Computed values

InGaP2 (100) [zincblende (110)] on SiGe (110) by r2SCAN+rVV10 => work of separation W_sep 2.54 J m-2, shortest interatomic distance across the interface 2.26 Å, interfacial dipole -0.05 eV
TaGa3 [I4/mmm], (001) surface, ending in 2 Ga over TaGa by r²SCAN => work function 4.6 eV
tetragonal Sr2MnNbO6 [I4/m] by r2SCAN+U => largest local spin moment inside an integration sphere 3.27 μ_B
δ-strontium metasilicate, Al at the Si position, on the 2i (0.04, 0.02, 0.7) site by r2SCAN with HSE06 band edges => number of singly occupied orbitals in the +1 charge state 0.00, number of singly occupied orbitals in the 0 charge state 1, number of singly occupied orbitals in the -1 charge state 0.00
CuScGeS4 [I-4] by r²SCAN => atomic volume 23 Å3/atom
anti-K2NiF4-type K4OBr2 by r2SCAN with spin–orbit coupling => Seebeck tensor component Saa at 900 K without doping -374 uV/K, thermopower S (undoped, c direction, 900 K) -830 uV/K
Sr2CuSi3 [Fmmm] by r²SCAN => ΔHf -0.5 eV atom⁻¹
orthorhombic Mg6InGa5 [Immm] by r²SCAN => λ at the reflectance dip 560 nm, reflectance at the dip minimum 69 %